Simulation summary

[DFT (PBEsol)] AlNaS2 in R3m, No. 160: unit cell volume (hexagonal axes, Z = 3) = 232.9 Å³